DFT results

GdSeI (#59)
functional: HSE06
calculated minimum direct band gap: 3.11 eV

Zr2Ta2MoC5 (#12), neutral V_C defect (next to 6 Ta), 30-atom supercell
functional: HSEsol+SOC
electronic DOS in a window of about ±0.4 eV centered on the Fermi energy: 0.234 states/eV per atom

BaNdGaO4 (#19), self-trapped hole (STH)
functional: r2SCAN
energy gain upon self-trapping: 0.59 eV
trap level above the valence band edge: 2.03 eV
lattice distortion energy: 1.44 eV

VMo5 (#65)
functional: PET-OMat-S (machine-learned potential)
cell volume per atom: 15.4 Å³ per atom

NiCr3(OH)6Cl2 (#166)
functional: r2SCAN+U
principal EFG component Vzz at the H site: 3.76 ×10²¹ V/m²
ηQ(H): 0.02
abs(CQ) for H: 0.260 MHz
highest ν_NQR(H): 0.196 MHz
principal EFG component Vzz at the Cl site: 1.46 ×10²¹ V/m²
ηQ(Cl): 0.00

BaCaSnP2 (#36)
functional: HSE06
theoretical density: 4.188 g/cm^3
mean nearest-neighbour distance: 2.797 Å
a-axis lattice constant: 4.000 Å
cell parameter along the b axis: 17.47 Å
length of lattice vector c: 8.128 Å
mean interatomic distance between phosphorus and its 3 nearest neighbouring atoms: 2.759 Å

majindeite (Mg2Mo3O8), Nb_Mo defect
functional: r2SCAN with HSE06 band edges
ZPL energy for electron capture by the +1 charge state: 1.16 eV
classical nonradiative multiphonon (NMP) barrier for electron capture in charge state +1: 0.15 eV

Ge2Bi2TeSe5 (#8)
functional: Hartree-Fock+SOC
remark: doubtful: it includes the strain energy of another functional's geometry
E_mix (ref. GeBiTe3 and GeBiSe3, both P-31m): 1.580 meV per atom

KPbScCl6 (#163)
functional: r2SCAN+rVV10
mean Bader atomic volume of potassium: 21.6 Å^3
mean Bader atomic volume of lead: 24.6 Å^3
mean Bader atomic volume of scandium: 9.6 Å^3
mean Bader atomic volume of chlorine: 34.7 Å^3

Sb(0001) on Ti-ended Ti3SiC2(0001) (312 MAX structure)
functional: r2SCAN+rVV10
ideal work of separation: 2.10 J m-2
wetting angle: 0 deg
vertical distance across the interface: 2.35 Å

P2TeO6F2 (P-3)
functional: r2SCAN+rVV10
energy offset between the first and second valence bands: 1.78 eV

SrIrGe (P4/nmm)
functional: r2SCAN+rVV10
mean Bader atomic volume of strontium: 23.7 Å^3
mean Bader atomic volume of iridium: 21.0 Å^3
mean Bader atomic volume of germanium: 27.2 Å^3